Ni4P3S5 [R3] by r2SCAN meta-GGA => magnetic moment 1.11 μB/formula unit